Simulation summary

At the r²SCAN level, LaNiIrSn₂ (P4/nmm) shows a N(EF) including spin-orbit coupling of 0.43 per eV per atom. At the r²SCAN level, Ti₂PtN (Cmcm) shows a N(EF) including spin-orbit coupling of 0.43 per eV per atom and a spin-orbit-corrected cohesive energy E_coh of 6.26 eV/atom. According to r²SCAN, UMnGa₅ (P4/mmm) has a N(EF) including spin-orbit coupling of 0.41 per eV per atom. According to r²SCAN, V₄NiAuC₂ (P-6m2) has a N(EF) including spin-orbit coupling of 0.62 per eV per atom. According to r²SCAN, Zr₃Ni₂PtAl₃ (P-62m) has a N(EF) including spin-orbit coupling of 0.76 per eV per atom and a spin-orbit-corrected cohesive energy E_coh of 5.45 eV/atom. At the r²SCAN level, La₂Pd₆Sb₃ (P-62m) shows a N(EF) including spin-orbit coupling of 0.35 per eV per atom. At the r²SCAN level, PdAu2In6 (Immm) shows a N(EF) including spin-orbit coupling of 0.31 per eV per atom. According to r2SCAN+rVV10, CoPt₃Bi₈ (P2/m) has a N(EF) including spin-orbit coupling of 0.33 per eV per atom. At the r²SCAN level, LaPt₂CuGa (I-4m2) shows a N(EF) including spin-orbit coupling of 0.45 per eV per atom. According to r2SCAN+rVV10, CaLa₂SnO (P4/mmm) has a N(EF) including spin-orbit coupling of 0.74 per eV per atom. According to r²SCAN, Fe₆NiPt₅ (Immm) has a N(EF) including spin-orbit coupling of 0.63 per eV per atom and a spin-orbit-corrected cohesive energy E_coh of 5.12 eV/atom. According to r²SCAN, Ag₇BiSe₆ (R3) has a N(EF) including spin-orbit coupling of 0.62 per eV per atom.